r²SCAN+rVV10 gives B20 PdGa(100)/cubic TaN(100) a work of separation of 1.67 J/m², a shortest distance across of 2.33 Å and a contact potential of 1.41 eV.